{"compound": "NiRh7Pd2", "space_group": "C2", "system": "+0.8% biaxial strain in the (001) plane", "method": "HSE", "calculated energy band gap [eV]": 0.00}